First-principles data

Crystal; Space group; Case; Functional; Result
Pd₆InSb₂; #189; Sb-121 Moessbauer spectrometry; r2SCAN; "isomer shift at Sb nuclei (InSb standard) 0.81 mm/s; eQV_zz(Sb) -7.70 mm/s; electric field gradient Vzz at Sb 17.6 ×10²¹ V/m²; asymmetry parameter η of the Sb EFG tensor 0.00"
C4H10CuN2O4; C2/m; -; r²SCAN+rVV10; "elastic stiffness C11 66.0 GPa; elastic stiffness C12 9.6 GPa; elastic stiffness C13 26.8 GPa; elastic stiffness C22 51.9 GPa; elastic stiffness C23 13.5 GPa; elastic stiffness C33 73.9 GPa"